Simulation summary

| formula | space group | system | theory | result |
|---|---|---|---|---|
| Nb3Si2 | P4/mbm | - | r²SCAN | vibrational Helmholtz free energy at 50 K 46 meV/atom; vibrational Helmholtz free energy at 100 K 45 meV/atom; vibrational Helmholtz free energy at 200 K 33 meV/atom; vibrational Helmholtz free energy at 298 K 12 meV/atom; vibrational Helmholtz free energy at 600 K -93 meV/atom; vibrational Helmholtz free energy at 1000 K -289 meV/atom |
| TiTa4Mo5 | P4/mmm | (101) surface, 9.4 Å film | PBEsol | E_vac − E_F 4.00 eV |
| chalcopyrite CuAlSe2 | - | - | r²SCAN | electron effective mass for density of states calculations 0.16 m_e; conduction-band effective DOS at 300 K 1.6e+18 cm^-3; energy difference between the first and second conduction bands 0.53 eV; hole eff. mass 0.98 m_e; density of states effective mass of holes 1.0 m_e; effective density of states in the valence band at 300 K 2.6e+19 cm^-3 |
| Al1 P1 S4 | P-42c, no. 112 | - | r2SCAN+rVV10 | square root of the per-axis mean-square displacement (MSD) of Al at 298 K 0.140 angstrom; square root of the per-axis mean-square displacement (MSD) of P at 298 K 0.123 angstrom; square root of the per-axis mean-square displacement (MSD) of S at 298 K 0.148 angstrom |